We ran r2SCAN+rVV10 on ThInLiCl₆ [P3̄1c] and found that its splitting of the top two valence bands is 0.38 eV.
When CdSO₃ [R3̄] is calculated with DFT (r2SCAN), the electron effective mass in the ab plane is 0.71 m₀ and the electron effective mass me* along the c direction is 0.65 m₀.
When CuBa₂O₂I [P2₁/m] is calculated with hybrid DFT (HSE06), the calculated direct band gap is 3.96 eV, the theoretical density is 4.79 g/cm^3 and the formation energy ΔEcp relative to the most competing phases is -41 meV per atom.
We ran DFT (r2SCAN) on the (010) surface of Sc2Ge3 [Immm] (ending in Ge over Sc2Ge) and found that its tensile surface stress τ averaged over in-plane directions is 1.6 N/m.
We ran HSE06+D3 on 1T-VCl₂ and found that its calculated direct band gap is 4.31 eV.
We ran DFT (r2SCAN) on Co₆Y₁₂Sr [Im3̄] and found that its volume magnetization μ0M is 0.037 T and its P(EF) is -4 %.
We ran DFT (r2SCAN) on Sn₄Ti₃Sc₂ [P2₁/c] and found that its Sc atomic magnetic moment μ(Sc) is 0.12 Bohr magnetons.
We ran DFT (r2SCAN) on Rh₂FeMg [Fm3̄m] (remark: metallic, and in good metals electrons carry most of the heat) and found that its ratio of bulk to shear moduli (K/G) is 2.10, its compressional wave velocity is 5.73 km/s, its sound velocity vT (shear mode) is 3.09 km/s, its Debye velocity is 3.45 km/s, its Debye temperature TD is 427 K and its minimum phonon thermal conductivity is 1.1 W m⁻¹ K⁻¹.
When Zn₃Rb₂S₄ [Ibam] is calculated with DFT (r2SCAN), the frequency ω of the strongest infrared-active mode is 194 cm⁻¹, the IIR of the strongest band is 487 km/mol, the total integrated IR intensity is 2055 km/mol and the largest ωLO among the polar modes is 330 cm⁻¹.
We ran r2SCAN+rVV10 on Pu₃NpRb₃Te₈ [R3̄m] and found that its average Bader charge of Rb is 0.79 e, its average Bader charge of Np is 1.72 e, its average Bader charge of Pu is 1.62 e and its average Bader charge of Te is -1.12 e.
When a nanosheet of PoHgSe₂ [C2/m] (3L) is calculated with HSE06+D3, the average nearest-neighbour interatomic distance is 2.587 Å, the thickness between the outermost atoms is 10.48 Å and the avg. interlayer spacing is 3.911 Å.
We ran DFT (r2SCAN) on AuNi₃La₂As₄ [P4̄m2] and found that its theoretical density is 8.73 g/cm^3.
When CuGa5 [Cmmm] is calculated with DFT (r2SCAN), the absorptive part of the interband relative permittivity at 3 eV is 8.1 and the absorptive part of the interband relative permittivity at 5 eV is 3.1.
When USr₄N₄ [C2/m] is calculated with r2SCAN+rVV10, the minimum U–N interatomic distance is 2.02 Å and the minimum Sr–N interatomic distance is 2.52 Å.
When Pd₄PtNiMg₆ [I4/mmm] (uniaxially strained by -0.8% along [001]) is calculated with AM05, the calculated VBM–CBM gap is 0.00 eV.
We ran r2SCAN+U on W₃O₇F [Cmmm] and found that its mean Bader basin volume V_Bader of W is 9.6 Å3, its mean Bader basin volume V_Bader of O is 12.4 Å3 and its mean Bader basin volume V_Bader of F is 13.1 Å3.
We ran r2SCAN with HSE06 band edges on Cl replacing O (Cl_O) in Al₂Ca₃O₆ [I4/mmm] (crystallographic site 4e, x/a = 0, y/b = 0, z/c = 0.3) and found that its ZPL energy for hole capture by the 0 charge state is 3.08 eV, its lattice reorganization energy λ (h⁺ capture, initial q = 0) is 1.46 eV, its average phonon energy ⟨ħω⟩ for hole trapping at a defect of charge 0 is 69 meV, its lower bound on the HR factor for hole capture at charge 0 is 21.0, its classical hole capture barrier from the configuration coordinate diagram (initial charge 0) is 0.45 eV and its emission peak energy for radiative hole capture in charge state 0 is 1.62 eV.
When Mn2AlGe2 [Cm] is calculated with DFT (r2SCAN), the theoretical density is 6.17 g/cm^3, the formation energy ΔEcp relative to the most competing phases is 77 meV per atom, the atomisation energy per atom is 3.68 eV atom⁻¹ and the DOS at EF is 0.34 per eV per atom.
When GaAg₂EuGe [I4mm] is calculated with MACE-MPA-0 (machine-learned potential), the C44 is 29.11 GPa, the νH is 0.319, the longitudinal sound velocity vl (polycrystalline) is 3.390 km/s, the S-wave velocity of the polycrystalline material is 1.748 km/s and the Debye temperature from elastic constants is 209.4 K.
When Nb₃GaBa₄O₁₂ [Im3̄m] is calculated with DFT (r2SCAN), the electric field gradient Vzz at Ba is -3.05 ×10²¹ V/m², the Ba-site field-gradient asymmetry parameter is 0.00, the modulus of the barium nuclear quadrupole coupling e²Qq/h is 17.4 MHz, the frequency of the uppermost Ba NQR line is 8.69 MHz, the electric field gradient Vzz at Ga is 0.00 ×10²¹ V/m² and the electric field gradient Vzz at Nb is 1.07 ×10²¹ V/m².
We ran DFT (r2SCAN) on the (011̄5) face of CaBa₂B₆O₁₂ [R3̄] and found that its E_vac − E_VBM is 5.86 eV.
We ran DFT (r2SCAN) on ScPtP [P-62m] and found that its absorptive part of the interband relative permittivity at 3 eV is 13 and its absorptive part of the interband relative permittivity at 5 eV is 8.9.
We ran DFT (r2SCAN) on Zn₂Nb₃N [P4₁32] and found that its optical reflectivity R at 450 nm is 52 %, its optical reflectivity R at 550 nm is 54 %, its optical reflectivity R at 633 nm is 57 % and its optical reflectivity R at 650 nm is 56 %.
When Sc₅Si₂Sb₂ [Cmce] is calculated with DFT (r2SCAN), the atomic volume is 21.5 A^3/atom.
We ran DFT (r2SCAN) on SnZn₅Ag₄ [Immm] and found that its atomic volume is 17.2 A^3/atom.
When PtBaS₂ [Cmcm] is calculated with HSE06 + spin-orbit coupling, the intrinsic electrical conductivity in the a direction divided by the relaxation time at 600 K is 0.00070 ×10¹⁸ per Ω m s, the intrinsic electrical conductivity in the a direction divided by the relaxation time at 900 K is 0.028 ×10¹⁸ per Ω m s, the b-axis electrical conductivity per relaxation time σ/τ of the undoped material at 600 K is 0.00052 ×10¹⁸ per Ω m s, the b-axis electrical conductivity per relaxation time σ/τ of the undoped material at 900 K is 0.015 ×10¹⁸ per Ω m s, the intrinsic c-axis conductivity per unit relaxation time (σc/τ) at T = 600 K is 0.0029 ×10¹⁸ per Ω m s and the intrinsic c-axis conductivity per unit relaxation time (σc/τ) at T = 900 K is 0.11 ×10¹⁸ per Ω m s.
When Al₃PdSc₄ [P4/mmm] is calculated with DFT (r2SCAN), the minimum Sc–Pd interatomic distance is 2.86 Å and the minimum Sc–Al interatomic distance is 2.92 Å.
We ran r2SCAN + spin-orbit coupling on conduction electrons in TiCa₄N₄ [P1̄] and found that its maximum power factor divided by relaxation time at 600 K with a Seebeck coefficient magnitude of at least 100 μV/K is 8.2 ×10¹⁰ W/(m K² s) and its maximum power factor divided by relaxation time at 900 K with a Seebeck coefficient magnitude of at least 100 μV/K is 15 ×10¹⁰ W/(m K² s).
When the (1-23) surface of Ge3Si13 [P1] (ending in GeSi7 over Ge2Si6) is calculated with DFT (r2SCAN), the work function is 4.93 eV.
When InCa₃As₃ [Pnma] is calculated with r2SCAN+rVV10, the atomic volume is 25.6 A^3/atom.
When Au3P11 [Cm] is calculated with DFT (r2SCAN), the effective mass of electrons at an angle of 7° to the normal of the ab plane is 0.43 m₀, the conduction-band effective mass at 7° from the a axis is 0.58 m₀ and the electron m* (∥ b) is 0.63 m₀.
We ran DFT (r2SCAN) on Cs₂N₂O₅ [Ima2] and found that its average Bader charge of Cs is 0.91 e, its average Bader charge of N is 0.67 e and its average Bader charge of O is -0.63 e.